Task: estimate the r²SCAN result for SrIrGa4 (Pmma).
Answer: colour parameter L* 80, CIE a* -2, CIE 1976 b* coordinate -1 and chroma C* 2

Task: estimate the r²SCAN result for triclinic Rh12Sn12SbS11 (#1).
Answer: a-axis length 8.842 Å, b 8.881 Å and lattice parameter c 9.404 Å

Task: estimate the r2SCAN+rVV10 result for tetragonal zinc (#139).
Answer: mass density 7.52 g/cc, cohesive energy 1.65 eV/atom and electronic DOS g(EF) 0.238 per eV per atom
In the lab, Zn (P63/mmc) shows a cohesive energy of 31 kcal/mol (heat of atomization at 300 K). In the lab, Zn (hexagonal, P63/mmc) shows a density of 7.133 g/cm³ (293 K).

Q: What does r²SCAN give for cubic Ta5AuS (#216)?
A: The dω_max/dP is 4.6 cm-1/GPa, the Grüneisen parameter of the highest-frequency mode is 2.69, the γ_min for phonon modes with ω ≥ 50 cm-1 is 0.6 and the modulus of volume elasticity is 200 GPa.